Computed values

Formula & Symmetry & System & Method & Remark & γ$_{surf}$ [J/m²] \\
\hline
CsGaSCl$_2$ & No. 71 & (110) slab & r2SCAN & - & 0.07 \\
Sn$_4$Nb$_8$W$_5$O$_{39}$ & No. 75 & (100) slab & r2SCAN & may be polar & 1.04 \\
Ga-1212 (Sr$_2$YCu$_2$GaO$_7$) & - & (100) slab & r2SCAN & - & 1.15 \\
Hf$_3$TiN$_2$ & No. 38 & (010) slab, outermost layer Hf, subsurface HfTiN$_2$ & r2SCAN & - & 2.51 \\
Pd$_8$AuIn$_2$ & No. 71 & (010) slab, 10.6 Å film & PBEsol & - & 1.59 \\
Ti$_2$WSi$_2$ & No. 127 & (111) slab & r2SCAN & - & 2.39 \\
HfCo2Si2 & I4/mmm & (101) surface, ending in half a plane of Hf over Co & r2SCAN & - & 2.78 \\
ZnTa$_2$N$_4$ & No. 227 & (110) slab, outermost layer half a layer of N, subsurface half a layer of Ta, half a layer of N and ZnTaN$_2$ & r2SCAN & - & 2.07 \\
Mg$_2$TaN$_3$ & No. 15 & (110) slab, 5.0 Å film & BLYP & doubtful: it includes the strain energy of another functional's geometry & 1.22 \\
Ba$_2$Pt & No. 62 & (010) slab & r2SCAN+rVV10 & - & 0.42 \\
Li2CdGe & Fm-3m & (110) surface, 6.7 Å film & r2SCAN+rVV10 & doubtful: it includes the strain energy of another functional's geometry & 0.81 \\
MgSnAsP & No. 9 & (31$\bar{1}$) slab & r2SCAN & - & 0.80 \\
Cd$_2$BeO$_3$ & No. 36 & (110) slab & r2SCAN & - & 1.00 \\
YPdGa$_2$ & No. 63 & (010) slab & r2SCAN+rVV10 & - & 1.43 \\
VOs & No. 221 & (110) slab, outermost layer VOs, subsurface VOs & r2SCAN & - & 2.88 \\
orthorhombic iridium monosilicide & - & (011) slab & r2SCAN & - & 1.67 \\
Ti2Pt3Zn & C2/m & (100) surface, 4.1 Å film & LDA & doubtful: it includes the strain energy of another functional's geometry & 2.43 \\
TaRh$_6$Pt$_5$ & No. 65 & (010) slab, 17.4 Å film & LDA & doubtful: it includes the strain energy of another functional's geometry & 2.71 \\
NaInO$_2$ (sodium indate) & No. 166 & (10$\bar{1}$4) slab, outermost layer O, subsurface NaIn & r2SCAN & - & 0.79 \\
Y2Nb2O7 & I41md & (213) surface & r2SCAN & perhaps lowered by a distortion & 1.17 \\
Sr4HfO6 & R-3c & (10-11) surface & r2SCAN & - & 1.04 \\
Ti$_4$AlGe$_7$ & No. 119 & (118) slab & r2SCAN & - & 1.32 \\
Mg$_5$ZnGa$_4$ & No. 123 & (110) slab, 4.7 Å film & r2SCAN+SOC & doubtful: it includes the strain energy of another functional's geometry & 0.69 \\
Ca$_5$CuPb$_3$ & No. 193 & (0001) slab & r2SCAN & - & 0.62 \\
Pb$_5$SeS$_4$ & No. 87 & (100) slab & r2SCAN & - & 0.27 \\
Sc$_2$Pd$_2$Ag & No. 127 & (100) slab, 7.3 Å film & SOGGA & doubtful: it includes the strain energy of another functional's geometry & 1.64 \\
Ca$_2$GaGeN & No. 11 & (11$\bar{1}$) slab & r2SCAN & - & 0.79 \\
CaMgGe & No. 62 & (001) slab, outermost layer Ca, subsurface Ge & r2SCAN & - & 0.91 \\
MgAl$_2$Te$_4$ & No. 38 & (122) slab & r2SCAN+rVV10 & - & 0.46 \\
Ti$_2$Rh$_3$ & No. 139 & (001) slab, 14.9 Å film & PBEsol & - & 1.88 \\
Y2ZnSi3 & Fddd & (011) surface & r2SCAN & - & 0.94 \\
Y5GeTe4 & I4/m & (001) surface, 6.0 Å film & HSE06 & doubtful: it includes the strain energy of another functional's geometry & 0.44 \\